DFT (LDA) gives V4CrFe [P4/mmm] (+2% (001) biaxial strain, out-of-plane dimension fixed) an electronic DOS in a window of about ±0.2 eV centered on the Fermi energy of 0.703 states/eV per atom, an E_strain of 16.26 meV/atom and a mean biaxial stress (tension positive) of 10.84 GPa. DFT (r2SCAN) predicts that V4Mo3 [I4/mmm] has an electronic DOS in a window of about ±0.2 eV centered on the Fermi energy of 0.985 states/eV per atom. DFT (r2SCAN) predicts that CuNiIn3 [P3m1] has an electronic DOS in a window of about ±0.2 eV centered on the Fermi energy of 0.201 states/eV per atom, an isotropically averaged Drude plasma energy of 5.688 eV, a bare in-plane plasma frequency ω_p,ab of 6.061 eV, an unscreened plasma frequency along c of 4.858 eV, a bulk resistivity × MFP, directional mean of 16.03 10⁻¹⁶ Ω m² and a bulk resistivity × MFP, basal plane of 14.40 10⁻¹⁶ Ω m². optB88-vdW gives VW2 [I4/mmm] an electronic DOS in a window of about ±0.2 eV centered on the Fermi energy of 0.450 states/eV per atom and a Fermi velocity averaged over the Fermi surface of 6.918 10⁵ m/s.